With r2SCAN+rVV10, we obtain for BaLaS2 (No. 166) an imaginary dielectric function ε_2 (interband only) at 0.5 eV of 3.7, an imaginary dielectric function ε_2 (interband only) at 0.75 eV of 1.8, an imaginary dielectric function ε_2 (interband only) at 1 eV of 0.81, an imaginary dielectric function ε_2 (interband only) at 1.25 eV of 0.45, an imaginary dielectric function ε_2 (interband only) at 1.5 eV of 0.54 and an imaginary dielectric function ε_2 (interband only) at 2 eV of 1.8.
With r²SCAN, we obtain for NbSn2 (Fddd) an imaginary dielectric function ε_2 (interband only) at 0.5 eV of 72, an imaginary dielectric function ε_2 (interband only) at 0.75 eV of 48, an imaginary dielectric function ε_2 (interband only) at 1 eV of 29, an imaginary dielectric function ε_2 (interband only) at 1.25 eV of 22, an imaginary dielectric function ε_2 (interband only) at 1.5 eV of 22 and an imaginary dielectric function ε_2 (interband only) at 2 eV of 21.
With r²SCAN, we obtain for CuSbYb (No. 194) an imaginary dielectric function ε_2 (interband only) at 0.5 eV of 19, an imaginary dielectric function ε_2 (interband only) at 0.75 eV of 18, an imaginary dielectric function ε_2 (interband only) at 1 eV of 13, an imaginary dielectric function ε_2 (interband only) at 1.25 eV of 5.2, an imaginary dielectric function ε_2 (interband only) at 1.5 eV of 4.0 and an imaginary dielectric function ε_2 (interband only) at 2 eV of 21.
Calculations on BiCuHf (No. 139) with r2SCAN+rVV10 yield an imaginary dielectric function ε_2 (interband only) at 0.5 eV of 42, an imaginary dielectric function ε_2 (interband only) at 0.75 eV of 26, an imaginary dielectric function ε_2 (interband only) at 1 eV of 44, an imaginary dielectric function ε_2 (interband only) at 1.25 eV of 39, an imaginary dielectric function ε_2 (interband only) at 1.5 eV of 34 and an imaginary dielectric function ε_2 (interband only) at 2 eV of 21.
Calculations on AuHf3Pd12 (No. 123) with r²SCAN yield an imaginary dielectric function ε_2 (interband only) at 3 eV of 18 and an imaginary dielectric function ε_2 (interband only) at 5 eV of 7.5.
With r²SCAN, we obtain for BePt4Si3Th2 (No. 115) an imaginary dielectric function ε_2 (interband only) at 0.5 eV of 62, an imaginary dielectric function ε_2 (interband only) at 0.75 eV of 32, an imaginary dielectric function ε_2 (interband only) at 1 eV of 24, an imaginary dielectric function ε_2 (interband only) at 1.25 eV of 21, an imaginary dielectric function ε_2 (interband only) at 1.5 eV of 19 and an imaginary dielectric function ε_2 (interband only) at 2 eV of 13.
Calculations on Au2In (No. 36) with r²SCAN yield an imaginary dielectric function ε_2 (interband only) at 3 eV of 6.3 and an imaginary dielectric function ε_2 (interband only) at 5 eV of 4.0.
With r²SCAN, we obtain for MgNi2Ta (No. 123) an imaginary dielectric function ε_2 (interband only) at 0.5 eV of 63, an imaginary dielectric function ε_2 (interband only) at 0.75 eV of 50, an imaginary dielectric function ε_2 (interband only) at 1 eV of 34, an imaginary dielectric function ε_2 (interband only) at 1.25 eV of 25, an imaginary dielectric function ε_2 (interband only) at 1.5 eV of 20 and an imaginary dielectric function ε_2 (interband only) at 2 eV of 14.
Calculations on PtCuGa4 (P4/mmm) with r²SCAN yield an imaginary dielectric function ε_2 (interband only) at 0.5 eV of 64, an imaginary dielectric function ε_2 (interband only) at 0.75 eV of 50, an imaginary dielectric function ε_2 (interband only) at 1 eV of 34, an imaginary dielectric function ε_2 (interband only) at 1.25 eV of 20, an imaginary dielectric function ε_2 (interband only) at 1.5 eV of 16 and an imaginary dielectric function ε_2 (interband only) at 2 eV of 12.
Calculations on Al3AuSc3Sn2 (No. 189) with r²SCAN yield an imaginary dielectric function ε_2 (interband only) at 3 eV of 16 and an imaginary dielectric function ε_2 (interband only) at 5 eV of 9.7.
With r²SCAN, we obtain for GaIrPdZr (No. 119) an imaginary dielectric function ε_2 (interband only) at 3 eV of 18 and an imaginary dielectric function ε_2 (interband only) at 5 eV of 13.
With r²SCAN, we obtain for Ba2Ga2Sn3 (No. 12) an imaginary dielectric function ε_2 (interband only) at 3 eV of 14 and an imaginary dielectric function ε_2 (interband only) at 5 eV of 6.2.